First-principles data

Task: estimate the LDA result for NbTaAl (Imma).
Answer: unit-cell volume (Z = 4) 203.9 Å³ and volume per atom 16.99 Å³

Q: What does r²SCAN give for NaC10NF14 (No. 2)?
A: The volume of the conventional unit cell is 639.1 Å³ and the number of atoms in the cell is 52.

Q: What does PET-MAD-S 1.6 (machine-learned potential) give for CdZnSSe (P3m1)?
A: The unit cell volume is 95.89 Å³, the number of formula units Z is 1 and the volume per atom is 23.97 Å³.

Task: estimate the SevenNet-l3i5 (machine-learned potential) result for BaLaSr2Zn (No. 63).
Answer: cell volume (Z = 4) 865.5 Å³

Q: What does GGA-PBEsol give for Cs2MnF4 (No. 139) (remark: not the ground state)?
A: The unit cell volume (Z = 2) is 271.0 Å³ and the volume per atom is 19.36 Å³.

Q: What does SevenNet-0 (machine-learned potential) give for Rh3Ni3Ru2Al8 (No. 123)?
A: The conventional cell volume is 209.8 Å³, the number of formula units Z is 1 and the volume per atom is 13.12 Å³.

Task: estimate the vdW-DF3-opt2 result for RuIr3 (No. 221).
Answer: unit-cell volume 56.42 Å³, number of atoms in the cell 4 and volume per atom 14.10 Å³

Task: estimate the PET-MAD-S 1.6 (machine-learned potential) result for Be4Te3Se (No. 215).
Answer: volume of the unit cell 169.8 Å³ and number of atoms in the cell 8

Task: estimate the r²SCAN result for C3Ge2Si (No. 156).
Answer: unit cell volume 68.26 Å³, number of formula units Z 1 and volume per atom 11.38 Å³

Task: estimate the rev-vdW-DF2 result for Bi4SeS (No. 164).
Answer: unit cell volume 361.0 Å³, number of formula units Z 2 and volume per atom 30.08 Å³

Q: What does r²SCAN give for CrFe3Si4 (No. 229)?
A: The volume of the unit cell (16 atoms) is 167.7 Å³.

Q: What does r²SCAN give for KAlSb (No. 12)?
A: The volume of the unit cell is 396.1 Å³ and the number of atoms in the cell is 12.

Q: What does r²SCAN give for CdI3 (No. 5)?
A: The volume of the unit cell (Z = 4) is 728.6 Å³ and the volume per atom is 45.54 Å³.

Task: estimate the LDA result for chalcopyrite CdSiSb2.
Answer: cell volume V 468.9 Å³ and number of formula units Z 4

Q: What does TPSS give for rock-salt TiN (Fm-3m)?
A: The unit-cell volume is 76.51 Å³ and the number of formula units Z is 4.

Task: estimate the AM05 result for AuCu4In (P3m1).
Answer: volume of the unit cell (6 atoms) 86.05 Å³

Q: What does r²SCAN give for GaAlAs2 (No. 166)?
A: The unit cell volume (hexagonal axes) is 224.2 Å³, the number of formula units Z is 3 and the volume per atom is 18.68 Å³.

Q: What does HSE06+D3 give for CuBe2GaTe4 (No. 121)?
A: The cell volume V (16 atoms) is 378.7 Å³.

Task: estimate the r²SCAN result for GaVO4 (No. 82).
Answer: unit-cell volume (12 atoms) 234.0 Å³ and volume per atom 19.50 Å³

Q: What does GGA-PBEsol give for Zn2ZrO4 (No. 12)?
A: The volume of the conventional unit cell (14 atoms) is 180.1 Å³ and the volume per atom is 12.86 Å³.

Task: estimate the HSE06 result for Ga5N4P (R3m).
Answer: unit-cell volume (hexagonal axes) 387.4 Å³, number of formula units Z 3 and volume per atom 12.91 Å³

Q: What does GGA-PBEsol give for W3GeSi5 (No. 42)?
A: The unit cell volume is 490.2 Å³ and the number of atoms in the cell is 36.

Q: What does r²SCAN give for Ca3Ni4In2 (No. 12)?
A: The unit cell volume (18 atoms) is 366.7 Å³.

Q: What does PBE+D3 give for BiSb3Se4Te2 (No. 6)?
A: The unit cell volume (Z = 1) is 294.2 Å³.

Q: What does r²SCAN give for MgZn5S4Te2 (Cm)?
A: The unit cell volume (Z = 2) is 550.6 Å³ and the volume per atom is 22.94 Å³.

Task: estimate the rev-vdW-DF2 result for SnC (Imm2).
Answer: unit cell volume 257.2 Å³ and number of formula units Z 8

Q: What does PET-MAD-S 1.6 (machine-learned potential) give for Rb2TeBr3ClI2 (No. 8)?
A: The volume of the unit cell is 685.6 Å³, the number of formula units Z is 2 and the volume per atom is 38.09 Å³.

Q: What does r²SCAN give for Mg5Sn6 (No. 71)?
A: The volume of the conventional unit cell (Z = 2) is 541.6 Å³ and the volume per atom is 24.62 Å³.

Q: What does r²SCAN give for W2MoGe3Si3 (No. 107)?
A: The cell volume (18 atoms) is 256.2 Å³.

Task: estimate the r²SCAN result for Ca2MgPt4Zn3 (No. 115).
Answer: unit-cell volume 187.3 Å³, number of formula units Z 1 and volume per atom 18.73 Å³

Task: estimate the r²SCAN result for Ba2MgTe2F2 (P-4m2).
Answer: volume of the conventional unit cell 198.4 Å³ and number of formula units Z 1

Task: estimate the HSE06 result for V2TiMoSi4 (Pmm2) (remark: doubtful: it relaxed to a cell whose proportions differ from the given one's by over 8%).
Answer: cell volume V (Z = 1) 109.3 Å³ and volume per atom 13.66 Å³